Calculated properties

With r²SCAN, we obtain for SnNbS2 (P6_3/mmc, hexagonal) a NN Nb–S separation of 2.48 Å and a NN Sn–S separation of 2.81 Å.

Calculations on merenskyite (palladium ditelluride) (-0.75% uniaxial strain along [0001]) with r²SCAN (remark: without LO-TO splitting) yield a highest-frequency Γ mode without LO–TO splitting of 179 cm⁻¹.